DFT results

[GGA-PBEsol] InAl2As2Sb (Cm, no. 8): average volume per atom = 26.5 Å^3/atom
[r2SCAN+rVV10 with HSE06 band edges] BP (110) [F-43m] on a BaSrTi2O6 (100) [I4mm] [perovskite (110)] substrate: ΔE_v (film relative to the substrate) = 2.75 eV, ΔE_c (film relative to the substrate) = 1.40 eV
[B3LYP] monoclinic Ag3VO4, single point on the r2SCAN geometry: calculated minimum direct band gap = 2.83 eV
[r2SCAN+rVV10] 1T-PtSe2 (P-3m1, no. 164): calculated band gap with SOC = 0.00 eV [lab value: PtSe2 (1T, P-3m1): band gap = 0.62 eV (film, bilayer, scanning tunneling spectroscopy)]
[r2SCAN + SOC] InAlS3 (Cmc21), electrons: highest power factor normalised by the relaxation time at 300 K = 6.0 ×10¹⁰ W/(m K² s), highest power factor normalised by the relaxation time at 600 K = 16 ×10¹⁰ W/(m K² s), highest power factor normalised by the relaxation time at 900 K = 35 ×10¹⁰ W/(m K² s)
[r2SCAN meta-GGA] HfTa4Mo5 (P4/mmm, no. 123): total DOS at the Fermi energy calculated with SOC = 0.89 per eV per atom
[HSE06 + SOC] pyrochlore Y2Ti2O7 (Fd-3m), electrons: highest power factor normalised by the relaxation time at 300 K = 9.3 ×10¹⁰ W/(m K² s), highest power factor normalised by the relaxation time at 600 K = 26 ×10¹⁰ W/(m K² s), highest power factor normalised by the relaxation time at 900 K = 36 ×10¹⁰ W/(m K² s)
[r2SCAN meta-GGA] V12Sn3As (Pmmm, no. 47): D(E_F) = 0.90 per eV per atom
[r2SCAN+rVV10] C10H10N2O4 (P21/c): electron effective mass m_n* (density of states) = 3.8 m_0, effective DOS N_c (T = 300 K) = 1.9e+20 cm^-3, energy distance from the lowest conduction band to the next = 0.00 eV, valence-band hole effective mass = 19 m_0, density of states effective mass of holes = 16 m_0, effective valence band density of states (300 K) = 1.6e+21 cm^-3
[HSE06 hybrid DFT] baddeleyite-type HfO2, In-for-Hf substitution paired with an Al-for-Hf substitution (remark: the host may rearrange around Al_Hf–In_Hf(+1); a lower state of Al_Hf–In_Hf(+1) may be missing; the host may rearrange around Al_Hf–In_Hf(0)): (0/+) CTL above the VBM = 0.38 eV, (0/+) CTL below the CBM = 5.31 eV
[SevenNet-l3i5 (machine-learned potential)] Lu3AlO (Pm-3m, no. 221): average volume per atom = 19.4 Å^3/atom
[r2SCAN meta-GGA] NdSe2 (P4/nmm, no. 129): unscreened Drude ħω_p = 5.14 eV, unscreened plasma energy (minimum over polarisation directions) = 0.27 eV, energy of the lowest-lying plasmon = 8.64 eV, solar absorptance α_s (opaque) = 50 %, width of the energy range where the principal components of Re ε differ in sign = 1.67 eV